First-principles data

RbBaPaSe4 in I4mm by HSE06 hybrid DFT => computed Eg (direct) 2.02 eV, computed band gap in the presence of spin-orbit coupling 1.54 eV, computed direct band gap with SOC 1.79 eV